Computed values

Task: estimate the MACE-MPA-0 (machine-learned potential) result for tetragonal Bi2ClGdO4 (P4/mmm, no. 123).
Answer: volume of the unit cell (8 atoms) 140.9 Å³ and volume per atom 17.61 Å³

Q: What does DFT (PBE) give for LaPbAlNbO6 (P42/mmc)?
A: The volume of the unit cell is 248.1 Å³, the number of atoms in the cell is 20 and the volume per atom is 12.41 Å³.

Task: estimate the r2SCAN+rVV10 result for monoclinic CrO7Pt2 (P2_1/c, no. 14).
Answer: volume of the unit cell 844.8 Å³, number of atoms in the cell 80 and volume per atom 10.56 Å³

Task: estimate the r2SCAN meta-GGA result for Ba7B16O31 (P1).
Answer: volume of the unit cell 749.5 Å³, number of formula units Z 1 and volume per atom 13.88 Å³

Q: What does r2SCAN meta-GGA give for Sr2InTaO6 (P21/c)?
A: The volume of the unit cell is 268.4 Å³ and the number of atoms in the cell is 20.

Task: estimate the DFT (PBE) result for orthorhombic Mg2STe (Cmmm, no. 65).
Answer: volume of the unit cell (16 atoms) 472.6 Å³ and volume per atom 29.54 Å³

Q: What does r2SCAN+rVV10 give for monoclinic Cl5Rb (Cm, no. 8)?
A: The volume of the unit cell (Z = 2) is 363.1 Å³.

Q: What does r2SCAN meta-GGA give for Heusler Cu2ZrAl (Fm-3m)?
A: The volume of the unit cell (16 atoms) is 238.4 Å³.

Q: What does r2SCAN meta-GGA give for monoclinic Hf5Sb (C2/m, no. 12)?
A: The volume of the unit cell is 263.4 Å³ and the number of atoms in the cell is 12.

Q: What does r2SCAN+D3(BJ) give for tetragonal Al2AsP (P4/mmm, no. 123)?
A: The volume of the unit cell is 67.60 Å³, the number of formula units Z is 1 and the volume per atom is 16.90 Å³.

Task: estimate the r2SCAN+rVV10 result for tetragonal BiGdTe (I4/mmm, no. 139).
Answer: volume of the unit cell 360.1 Å³, number of formula units Z 4 and volume per atom 30.01 Å³

Q: What does DFT (PBE) give for trigonal BiO6SrTa (P312, no. 149)?
A: The volume of the unit cell is 142.4 Å³ and the number of atoms in the cell is 9.

Task: estimate the DFT-LDA result for tetragonal Al8Sn (I4/mmm, no. 139).
Answer: volume of the unit cell 303.6 Å³ and number of formula units Z 2

Q: What does BEEF-vdW give for trigonal Al2C2CrNb3 (P3m1, no. 156)?
A: The volume of the unit cell (Z = 1) is 110.4 Å³.

Q: What does r2SCAN+D3 give for HoIr (Pm-3m)?
A: The volume of the unit cell (Z = 1) is 38.28 Å³.

Q: What does PET-OMat-S (machine-learned potential) give for Sn3As2 (Pn-3m)?
A: The volume of the unit cell (10 atoms) is 315.8 Å³.